First-principles data

r²SCAN predicts that rutile IrO2 has a pressure coefficient of the highest-frequency mode of 5.4 cm-1/GPa, a Grueneisen coefficient of the highest-lying vibrational mode of 2.09, a minimum Grüneisen coefficient of vibrational modes with wavenumbers of at least 50 cm-1 of -3.27 and a bulk modulus of 292 GPa.